Simulation summary

We ran r2SCAN+rVV10 on Cl2 F1 Rb1 Sn1 [P2₁/m, no. 11] and found that its conventional cell volume (10 atoms) is 253.8 Å³ and its volume per atom is 25.38 Å³.
When Al5 Ta1 [R-3c, no. 167] is calculated with PET-OMat-S (machine-learned potential), the conventional cell volume (hexagonal axes, Z = 6) is 590.0 Å³.